DFT results

Within HSE06+SOC, BaSrMgAsP [Cmc2$_1$] is found to have a undoped Seebeck coefficient with scattering by density of states (900 K) of -707 μV/K.

Within BEEF-vdW, the Sc$_{\mathrm{Y}}$ defect in YCu$_2$Ga$_2$ [I4/mmm] (site fraction 1/5) is found to have a density of states within about 0.4 eV of the Fermi level of 0.499 states/eV per atom.

Within vdW-DF-cx, Sc2S2Se [R-3m] is found to have a formation energy of -2.03 eV/atom.

AgIn$_2$Ga [P4/mmm] was studied in r²SCAN, where its elastic constant (C11) equals 72.6 GPa, its elastic constant (C12) equals 52.1 GPa, its elastic constant (C13) equals 44.8 GPa, its elastic constant (C33) equals 95.3 GPa, its elastic constant (C44) equals 10.8 GPa and its elastic constant (C66) equals 16.0 GPa.

Fe$_2$Co$_4$GaSi [R$\bar{3}$m] was studied in r²SCAN, where its electrons per atom (filled shells, Fe 3d) equals 6.6, its band centre from the Fermi level (filled shells, Fe 3d) equals -3.54 eV, its electrons per atom (filled shells, Co 3d) equals 7.9, its band centre from the Fermi level (filled shells, Co 3d) equals -2.46 eV, its electrons per atom (filled shells, Ga 4s) equals 1.3 and its band centre from the Fermi level (filled shells, Ga 4s) equals -8.05 eV.

F$\bar{4}$3m InP(100)/I$\bar{4}$2d CuAlTe$_2$(001), coincidence cell 2 was studied in r2SCAN+rVV10, where its shortest distance across equals 2.24 Å.

The (10$\bar{1}$4) surface plane of CaGaSn [P6$_3$/mmc] was studied in r²SCAN, where its work function equals 4.05 eV.

Within r²SCAN, Mg$_2$Mn$_2$S$_3$Se [Cm] (under uniaxial strain of +2% in the [001] direction) is found to have a mean electron effective mass of 1.36 m_e.

lanthanum polyphosphate (LaP$_3$O$_9$) [Cc] was studied in r2SCAN+SOC, where its valence spin splitting equals 5 meV and its conduction spin splitting equals 1 meV.

Within EAM (force field), PdPt5Ag2 [Immm] (+1.6% uniaxial strain along [001]) is found to have a lowest optical phonon at the zone centre (negative if imaginary) of 64.63 cm⁻¹.

Within rVV10, C$_3$H$_3$BrN$_2$S$_3$ [P2$_1$/m] is found to have a volume of 16.0 Å³/atom.

CaCuP$_2$O$_7$ [P2$_1$/c] was studied in r²SCAN, where its cohesive energy equals 5.39 eV per atom.

KZnAs [P$\bar{6}$m2] (300 K) was studied in r2SCAN+rVV10, where its lattice thermal conductivity within one 100 nm grain (a) equals 4.1 W/(m K), its lattice thermal conductivity within one 100 nm grain (b) equals 4.1 W/(m K) and its lattice thermal conductivity within one 100 nm grain (c) equals 1.1 W/(m K).

Within PBEsol, Pb$_3$Si$_4$ [R$\bar{3}$m] is found to have a lowest optical phonon at the zone centre (negative if imaginary) of 20.66 cm⁻¹.

Within PET-MAD-S 1.6 (machine-learned potential), alpha-titanium ((10$\bar{1}$0)-plane biaxial strain: -2.4%) is found to have an energy relative to the unstrained cell of 5.912 meV/atom and a mean in-plane stress, positive in tension of -2.145 GPa.

Within r2SCAN+U, K2Fe4Cm2O11 [Cmmm] is found to have a calculated band gap of 0.00 eV.